Calculations on the O 1s core level of orthorhombic SrSnO3 in Pnma (reference: IrO2, in space group 136) with r2SCAN meta-GGA yield a binding energy with respect to the top of the valence band of 527.91 eV, a core-level shift of -2.09 eV, a core-level shift excluding final-state screening of -3.76 eV and a screening contribution to ΔEB of 1.66 eV.
Calculations on the O 1s core level of V2O5 in C2/m, monoclinic (reference: IrO2, in space group 136) with r2SCAN meta-GGA yield a binding energy with respect to the top of the valence band of 528.02 eV, a core-level shift of -1.98 eV, a core-level shift excluding final-state screening of -2.90 eV and a screening contribution to ΔEB of 0.92 eV.